DFT results

Bi2 Cl1 O4 Yb1 (P4/mmm, no. 123), 300 K
functional: DFT-r2SCAN
cubic forces at classical thermal displacements percent of harmonic: 15
four phonon percent of heat carrying phonons scattering: 8
tunnelling percent of conductivity: 3

AgCr2Se4 (Fd-3m), at 600 K
functional: DFT-r2SCAN
cubic forces at classical thermal displacements percent of harmonic: 29
four phonon percent of heat carrying phonons scattering: 16
tunnelling percent of conductivity: 9

Fe1 P1 Se1 (P2₁/c, no. 14), 300 K
functional: DFT-r2SCAN
cubic forces at classical thermal displacements percent of harmonic: 11
four phonon percent of heat carrying phonons scattering: 3
tunnelling percent of conductivity: 0.00

Sr3Ag2Fe2O5Se2 (I4/mmm), at 300 K
functional: DFT-r2SCAN
cubic forces at classical thermal displacements percent of harmonic: 17
four phonon percent of heat carrying phonons scattering: 16
tunnelling percent of conductivity: 28

Ba1 Se4 Ti1 Zn1 (P4/nbm, no. 125), 600 K
functional: r2SCAN+rVV10
cubic forces at classical thermal displacements percent of harmonic: 26
four phonon percent of heat carrying phonons scattering: 14
tunnelling percent of conductivity: 15

Ag1 Ga1 Ge1 Se4 (I4̄, no. 82), 600 K
functional: r2SCAN+rVV10
cubic forces at classical thermal displacements percent of harmonic: 27
four phonon percent of heat carrying phonons scattering: 27
tunnelling percent of conductivity: 12

InGeS3 (C2/m), at 300 K
functional: r2SCAN+rVV10
cubic forces at classical thermal displacements percent of harmonic: 17
four phonon percent of heat carrying phonons scattering: 12
tunnelling percent of conductivity: 5

As2 Co1 O6 (P3̄1m, no. 162), 600 K
functional: r2SCAN+U
cubic forces at classical thermal displacements percent of harmonic: 14
four phonon percent of heat carrying phonons scattering: 9
tunnelling percent of conductivity: 5

Cr1 O1 (Cccm, no. 66), 600 K
functional: r2SCAN+U
cubic forces at classical thermal displacements percent of harmonic: 24
four phonon percent of heat carrying phonons scattering: 24
tunnelling percent of conductivity: 1

MgGaAlSe4 (I-4), at 600 K
functional: r2SCAN+rVV10
cubic forces at classical thermal displacements percent of harmonic: 25
four phonon percent of heat carrying phonons scattering: 14
tunnelling percent of conductivity: 3

Ca2 H1 N1 (Fd3̄m, no. 227), 600 K
functional: DFT-r2SCAN
cubic forces at classical thermal displacements percent of harmonic: 21
four phonon percent of heat carrying phonons scattering: 9
tunnelling percent of conductivity: 12

rock-salt CaTe (Fm3̄m, no. 225), 600 K
functional: r2SCAN+rVV10
cubic forces at classical thermal displacements percent of harmonic: 26
four phonon percent of heat carrying phonons scattering: 22
tunnelling percent of conductivity: 1

Lu1 Rb1 S2 (R3̄m, no. 166), 300 K
functional: r2SCAN+rVV10
cubic forces at classical thermal displacements percent of harmonic: 19
four phonon percent of heat carrying phonons scattering: 12
tunnelling percent of conductivity: 1

Al1 H6 Li1 Mg1 (P321, no. 150), 300 K
functional: DFT-r2SCAN
cubic forces at classical thermal displacements percent of harmonic: 20
four phonon percent of heat carrying phonons scattering: 4
tunnelling percent of conductivity: 3

Au2 P4 Sr1 (Fddd, no. 70), 600 K
functional: DFT-r2SCAN
cubic forces at classical thermal displacements percent of harmonic: 26
four phonon percent of heat carrying phonons scattering: 19
tunnelling percent of conductivity: 19

Mg1 O6 Ru2 (P4₂/mnm, no. 136), 600 K
functional: DFT-r2SCAN
cubic forces at classical thermal displacements percent of harmonic: 21
four phonon percent of heat carrying phonons scattering: 6
tunnelling percent of conductivity: 6

Zr2TiPd4Sb4 (I-42m), at 300 K
functional: DFT-r2SCAN
cubic forces at classical thermal displacements percent of harmonic: 16
four phonon percent of heat carrying phonons scattering: 3
tunnelling percent of conductivity: 1

Mg1 N2 Zr1 (Pnma, no. 62), 600 K
functional: DFT-r2SCAN
cubic forces at classical thermal displacements percent of harmonic: 19
four phonon percent of heat carrying phonons scattering: 6
tunnelling percent of conductivity: 5

BiO2 (C2/c), at 300 K
functional: DFT-r2SCAN
cubic forces at classical thermal displacements percent of harmonic: 15
four phonon percent of heat carrying phonons scattering: 9
tunnelling percent of conductivity: 6

Cs1 Cu1 S4 (P2₁2₁2₁, no. 19), 300 K
functional: r2SCAN+rVV10
cubic forces at classical thermal displacements percent of harmonic: 24
four phonon percent of heat carrying phonons scattering: 12
tunnelling percent of conductivity: 15

K1 Pr1 Te4 (P4/nbm, no. 125), 300 K
functional: r2SCAN+rVV10
cubic forces at classical thermal displacements percent of harmonic: 22
four phonon percent of heat carrying phonons scattering: 6
tunnelling percent of conductivity: 8

P1 S1 Sm1 (Pnma, no. 62), 300 K
functional: DFT-r2SCAN
cubic forces at classical thermal displacements percent of harmonic: 17
four phonon percent of heat carrying phonons scattering: 4
tunnelling percent of conductivity: 3

NiFe2(PO4)3 (R-3c), at 300 K
functional: r2SCAN+U
cubic forces at classical thermal displacements percent of harmonic: 16
four phonon percent of heat carrying phonons scattering: 24
tunnelling percent of conductivity: 25

B1 F1 S1 (P2₁/m, no. 11), 600 K
functional: r2SCAN+rVV10
cubic forces at classical thermal displacements percent of harmonic: 21
four phonon percent of heat carrying phonons scattering: 33
tunnelling percent of conductivity: 8

SrTiTeO6 (P312), at 300 K
functional: DFT-r2SCAN
cubic forces at classical thermal displacements percent of harmonic: 14
four phonon percent of heat carrying phonons scattering: 5
tunnelling percent of conductivity: 3

Al1 La3 Mg1 S7 (P6₃, no. 173), 300 K
functional: DFT-r2SCAN
cubic forces at classical thermal displacements percent of harmonic: 17
four phonon percent of heat carrying phonons scattering: 6
tunnelling percent of conductivity: 11

Al1 Bi1 O6 Te1 (P3̄1c, no. 163), 600 K
functional: DFT-r2SCAN
cubic forces at classical thermal displacements percent of harmonic: 17
four phonon percent of heat carrying phonons scattering: 11
tunnelling percent of conductivity: 17

InGaSeS (P-3m1), at 600 K
functional: r2SCAN+rVV10
cubic forces at classical thermal displacements percent of harmonic: 25
four phonon percent of heat carrying phonons scattering: 22
tunnelling percent of conductivity: 1

Mn1 N3 Sr2 (P1̄, no. 2), 600 K
functional: DFT-r2SCAN
cubic forces at classical thermal displacements percent of harmonic: 22
four phonon percent of heat carrying phonons scattering: 12
tunnelling percent of conductivity: 18

Al3 Cr1 S6 (R3, no. 146), 300 K
functional: DFT-r2SCAN
cubic forces at classical thermal displacements percent of harmonic: 15
four phonon percent of heat carrying phonons scattering: 3
tunnelling percent of conductivity: 5

ZnMnCr2O6 (R3), at 600 K
functional: r2SCAN+U
cubic forces at classical thermal displacements percent of harmonic: 19
four phonon percent of heat carrying phonons scattering: 12
tunnelling percent of conductivity: 7

Ba1 Mg1 O7 P2 (P2₁/c, no. 14), 300 K
functional: DFT-r2SCAN
cubic forces at classical thermal displacements percent of harmonic: 14